HfTe2 in P63/mmc
functional: r²SCAN+D3(BJ)
volume of the unit cell (6 atoms): 185.6 Å³

NbTa$_3$O$_8$ in C2/m
functional: MACE-MPA-0 (machine-learned potential)
volume of the unit cell: 289.4 Å³
number of atoms in the cell: 24
volume per atom: 12.06 Å³